Calculated properties

1. amorphous Cu0.59P0.16N0.25: r2SCAN (remark: a learned potential made the glass) mass per unit volume 6.225 g/cm³, average coordination number Z 8.567, avg. bond length 2.475 Å, ΔE_f 0.093 eV/atom
2. HfRuCoAl (F-43m): r2SCAN crystal density 10.67 g/cm³, average nearest-neighbor distance ⟨d_NN⟩ 2.643 Å, lattice parameter a 6.105 Å, ⟨d⟩ from the Co site to its 8 NNs 2.643 Å
3. Li2InAlSSe3 (P1): HSE06 crystal density 3.714 g/cm³, average nearest-neighbor distance ⟨d_NN⟩ 2.385 Å, lattice parameter a 5.820 Å, unit cell dimension b 5.878 Å, c-axis lattice parameter 6.891 Å, ⟨d⟩ from the Li site to its 4 NNs 2.528 Å
4. NaPt4S8 (R-3m, #166): r2SCAN crystal density 5.96 g/cm³, E_hull (compound itself excluded from the hull) 39 meV atom⁻¹, atomisation energy per atom 4.17 eV/atom, DOS(E_F) 0.43 per eV per atom
5. CuBe2GaSe4 (I-42m, #121): r2SCAN crystal density 5.00 g/cm³, E_hull (compound itself excluded from the hull) 26 meV atom⁻¹, atomisation energy per atom 3.79 eV/atom
6. MnSc2HfSe6 (P-31m): r2SCAN+rVV10 crystal density 5.60 g/cm³, E_hull (compound itself excluded from the hull) 18 meV atom⁻¹, atomisation energy per atom 5.10 eV/atom
7. RbBiSiO5 (Pna21): r2SCAN crystal density 5.28 g/cm³, E_hull (compound itself excluded from the hull) -1 meV atom⁻¹, atomisation energy per atom 4.70 eV/atom
8. defect chalcopyrite mercury gallium selenide: r2SCAN crystal density 5.95 g/cm³, E_hull (compound itself excluded from the hull) -31 meV atom⁻¹, atomisation energy per atom 2.93 eV/atom [observed: density 6.18 g/cm³ (defect chalcopyrite)]